crystal	space group	method	result
monoclinic Mo2PtNi	P2/m	MACE-MPA-0 (machine-learned potential)	conventional cell volume (Z = 1) 58.11 Å³
tetragonal HfNi4S4	I-42m	DFT (r2SCAN)	conventional cell volume (Z = 2) 295.7 Å³
Ba4Ge3S9Cl2	P63	vdW-DF2	conventional cell volume (Z = 2) 1102 Å³
Na2Ca2MgCo2Si2	I4mm	r²SCAN+rVV10	conventional cell volume (Z = 2) 410.0 Å³
tetragonal Nb2MoTe2	I4/mmm	vdW-DF-cx	conventional cell volume (10 atoms) 215.3 Å³
tetragonal ScZr2ZnN	P4/mmm	rev-vdW-DF2	conventional cell volume (Z = 1) 85.34 Å³
Rb4NaAgLi2Te4	I-42m	hybrid DFT (HSE06)	conventional cell volume (24 atoms) 819.1 Å³
tetragonal ZrVBi	I4/mmm	SevenNet-l3i5 (machine-learned potential)	conventional cell volume 263.5 Å³; number of formula units Z 4
AgCd2GaS4	I-42m	hybrid DFT (HSE06)	conventional cell volume 378.5 Å³; number of atoms in the cell 16; volume per atom 23.66 Å³
cubic manganese ditelluride	Fd-3m	PET-OMat-S (machine-learned potential)	conventional cell volume 1307 Å³; number of formula units Z 16
quartz (silicon(IV) oxide)	P3221	rigid-ion Morse (force field)	conventional cell volume (Z = 3) 114.1 Å³; volume per atom 12.68 Å³
α-caesium chloride	-	r²SCAN+rVV10	conventional cell volume (2 atoms) 68.16 Å³
tetragonal Cd2STe	I41/amd	LAK	conventional cell volume 412.9 Å³; number of atoms in the cell 16
tetragonal CoMnSe2	P-4m2	r²SCAN+rVV10	conventional cell volume (Z = 2) 180.9 Å³
tetragonal BaTb2PdO5	P4/mbm	DFT (PBEsol)	conventional cell volume 247.0 Å³; number of atoms in the cell 18
B2 CoAl	Pm-3m	DFT (PBE)	conventional cell volume 23.34 Å³; number of formula units Z 1; volume per atom 11.67 Å³
cubic AlIn3Se4	Pm-3m	DFT (PBEsol)	conventional cell volume 187.3 Å³; number of formula units Z 1
Hf5TaRu6	Immm	DFT (r2SCAN)	conventional cell volume (24 atoms) 399.1 Å³
rhombohedral CdZn3SeTe3	R3m	DFT (r2SCAN)	conventional cell volume (hexagonal axes) 686.5 Å³; number of formula units Z 3
tetragonal Tl2BaCl4	P4/mmm	r²SCAN+rVV10	conventional cell volume 206.6 Å³; number of atoms in the cell 7; volume per atom 29.51 Å³
hexagonal Bi3(TeO6)(BO3)	P63	vdW-DF3-opt2	conventional cell volume 392.6 Å³; number of formula units Z 2
orthorhombic ScTiNi	Pnma	DFT (r2SCAN)	conventional cell volume 200.7 Å³; number of atoms in the cell 12
orthorhombic InAl3P4	Pmm2	GFN1-xTB (tight binding)	conventional cell volume 181.3 Å³; number of formula units Z 1
β-elemental tin	-	PW91	conventional cell volume (4 atoms) 115.6 Å³
tetragonal CaPtGaAl2	I4mm	vdW-DF	conventional cell volume 204.2 Å³; number of formula units Z 2
tetragonal Zr4PtCu	P4/mmm	hybrid DFT (HSE06)	conventional cell volume 118.5 Å³; number of formula units Z 1; volume per atom 19.75 Å³
FeCo3Pt2Ni6	Immm	DFT (r2SCAN)	conventional cell volume 278.9 Å³; number of atoms in the cell 24
monoclinic Hf2PtGe	P21/m	PET-OMat-S (machine-learned potential)	conventional cell volume 152.9 Å³; number of formula units Z 2; volume per atom 19.11 Å³
orthorhombic Sr2AlAu	Amm2	r²SCAN+SOC	conventional cell volume (Z = 2) 252.2 Å³
cubic ScWF6	Fm-3m	DFT (PBEsol)	conventional cell volume (32 atoms) 528.1 Å³
tetragonal Ag8In	I4/mmm	DFT (PBEsol)	conventional cell volume 308.3 Å³; number of formula units Z 2; volume per atom 17.13 Å³
hexagonal YPdTl	P-62m	DFT (r2SCAN)	conventional cell volume 199.3 Å³; number of atoms in the cell 9